DFT results

SSn (space group #160)
functional: r2SCAN+rVV10
cell volume V (hexagonal axes): 147.2 Å³
number of atoms in the cell: 6

Y4Ru2Ag (space group R-3m)
functional: r²SCAN
cell volume (hexagonal axes): 485.5 Å³
number of atoms in the cell: 21

ordered Hf0.5Zr0.5Se2 (space group #59)
functional: GGA-PBE
conventional cell volume (12 atoms): 288.8 Å³

Ni2Ru6ScY3 (space group #160)
functional: r²SCAN
unit cell volume (hexagonal axes, 36 atoms): 599.9 Å³
volume per atom: 16.66 Å³

AgCuIn4 (space group I422)
functional: SevenNet-l3i5 (machine-learned potential)
cell volume: 262.9 Å³
number of formula units Z: 2

InKS6Sn2 (space group #12)
functional: r2SCAN+rVV10
volume of the conventional unit cell (Z = 4): 971.6 Å³
volume per atom: 24.29 Å³

AsAuN2V4 (space group #187)
functional: r²SCAN
conventional cell volume: 95.45 Å³
number of atoms in the cell: 8

1T-NbS2
functional: optB86b-vdW
unit-cell volume (Z = 1): 57.09 Å³